DFT results

Crystal & Symmetry & Case & Method & Remark & Number of unpaired electrons (q = +1) & Number of unpaired electrons (q = 0) \\
\hline
Fr$_3$Lu(PO$_4$)$_2$ & P$\bar{3}$m1, no. 164 & Hf$_\text{Lu}$ center & r2SCAN with HSE06 band edges & further charges may be stable & 0.00 & 1 \\